{"formula": "BeSe8", "sg": "P1", "case": "far pair", "xc": "HSE06+D3(BJ)", "remark": "doubtful: it includes the strain energy of another functional's geometry", "pair binding energy (negative = bound) [eV]": -0.951}
{"formula": "Fe8Al5ZnGe2", "sg": "I4mm", "case": "far pair", "xc": "r2SCAN meta-GGA", "remark": "doubtful: the cells may be in different spin or electronic states, so their differences needn't come from the stated change", "pair binding energy (negative = bound) [eV]": -0.441}
{"formula": "Ca4Pt8Al5GaSi2", "sg": "Cmm2", "case": "far pair", "xc": "DFT-LDA", "remark": "doubtful: it includes the strain energy of another functional's geometry", "pair binding energy (negative = bound) [eV]": 0.003}
{"formula": "Ni6V6O19Cl2", "sg": "P1", "case": "middle pair", "xc": "r2SCAN meta-GGA", "remark": "doubtful: the cells may differ in a second way, such as a distortion that only some of them made, so their differences needn't come from the stated change", "pair binding energy (negative = bound) [eV]": -0.742}